Simulation summary

Pt₅Mn (space group Cmmm)
functional: r2SCAN+rVV10
unit-cell volume: 179.0 Å³
number of atoms in the cell: 12

Pt₃HfSe₄Te₄ (space group P3m1)
functional: r2SCAN+D3(BJ)
unit-cell volume: 298.2 Å³
number of formula units Z: 1

Cs₂GeB₄S₉ (space group C2)
functional: r2SCAN+rVV10
unit-cell volume (Z = 2): 791.4 Å³

Ag7Ni (space group C2/m)
functional: r2SCAN+rVV10
unit-cell volume (Z = 2): 257.3 Å³

IrNiCu2 (space group Pmm2)
functional: PBE
unit-cell volume: 49.95 Å³
number of formula units Z: 1

GaAl₂InN₂Sb₂ (space group Pm)
functional: HISS
unit-cell volume: 153.5 Å³
number of atoms in the cell: 8
volume per atom: 19.19 Å³

Co₃CeB₂ (space group P6/mmm)
functional: revTPSS
unit-cell volume (6 atoms): 64.14 Å³

Al₄SnMgO₈ (space group C2/m)
functional: PBEsol
unit-cell volume: 295.4 Å³
number of atoms in the cell: 28

Ge₂Bi₂Te₅ (space group Cm)
functional: PET-OMat-S (machine-learned potential)
unit-cell volume: 615.3 Å³
number of atoms in the cell: 18

AlNi₂Mg (space group P4/mmm)
functional: HSE06
unit-cell volume (Z = 1): 51.12 Å³

pyrite-type ZnSe2 (space group Pa-3)
functional: PET-OMat-S (machine-learned potential)
unit-cell volume (12 atoms): 259.6 Å³

AgAsSe (space group Pnma)
functional: r2SCAN
unit-cell volume: 307.3 Å³
number of atoms in the cell: 12

ZrAg5Ga (space group P4/mmm)
functional: SevenNet-0 (machine-learned potential)
unit-cell volume (Z = 1): 136.1 Å³

Nb₂SeS₂ (space group C222₁)
functional: optB88-vdW
unit-cell volume (40 atoms): 774.4 Å³

Sc₂I₃Br (space group C2/m)
functional: r2SCAN+rVV10
unit-cell volume: 774.0 Å³
number of formula units Z: 4
volume per atom: 32.25 Å³

half-Heusler NiMnSb (space group F4̄3m)
functional: LAK
unit-cell volume: 216.1 Å³
number of atoms in the cell: 12